[DFT (r2SCAN)] Pd8Ag (I4/mmm, no. 139): energy above hull (E_hull) = 13 meV per atom, atomization energy per atom = 3.97 eV atom⁻¹, DOS at EF = 1.37 per eV per atom, γ_bare = 29.07 mJ/(mol K²), crystal density = 11.66 g/cm^3
[DFT (r2SCAN)] actinium oxybromide (AcOBr) (P4/nmm, no. 129): phonon contribution to the entropy (T = 50 K) = 15.0 J/(mol K), phonon contribution to the entropy (T = 100 K) = 40.8 J/(mol K), phonon contribution to the entropy (T = 200 K) = 78.9 J/(mol K), phonon contribution to the entropy (T = 298 K) = 105.0 J/(mol K), phonon contribution to the entropy (T = 600 K) = 154.8 J/(mol K), phonon contribution to the entropy (T = 1000 K) = 192.6 J/(mol K)